formula, symmetry, method, result
Al3As2P, Imm2, DFT (PBE), cell volume V (12 atoms) 271.2 Å³
HfO6Ra2W, I4/mmm, r²SCAN+U, unit cell volume 291.8 Å³; number of formula units Z 2